Calculated properties

r²SCAN+U predicts that Ce3BiO4 in P4/mmm has a net spin moment (with spin-orbit coupling) of 2.06 μB per formula unit.
DFT-r2SCAN gives Cr3PtP4 in Pm a net spin moment (with spin-orbit coupling) of 3.71 μB per formula unit.
DFT-r2SCAN gives Ni6SnTe2 in I4mm a net spin moment (with spin-orbit coupling) of 0.56 μB per formula unit.
DFT-r2SCAN gives Ba3AuGa in C2/m a net spin moment (with spin-orbit coupling) of 0.23 μB per formula unit.
r²SCAN+rVV10 gives Y5Sn2Bi2 in Cmce a net spin moment (with spin-orbit coupling) of 0.99 μB per formula unit.
DFT-r2SCAN gives Sc4AuAlC2 in P-6m2 a net spin moment (with spin-orbit coupling) of 0.42 μB per formula unit.
DFT-r2SCAN predicts that Rb3CePu2O9 in Cm has a net spin moment (with spin-orbit coupling) of 4.73 μB per formula unit.
DFT-r2SCAN predicts that La6NiAu2 in P21/c has a net spin moment (with spin-orbit coupling) of 0.42 μB per formula unit.
r²SCAN+rVV10 predicts that La3SbAsO in P21/m has a net spin moment (with spin-orbit coupling) of 0.14 μB per formula unit.
DFT-r2SCAN gives Ba5In2Bi in I4/mcm a net spin moment (with spin-orbit coupling) of 2.32 μB per formula unit.
DFT-r2SCAN gives Y4RuBi in C2/c a net spin moment (with spin-orbit coupling) of 0.39 μB per formula unit.
DFT-r2SCAN predicts that Hf2NiSb in P21/m has a net spin moment (with spin-orbit coupling) of 0.25 μB per formula unit.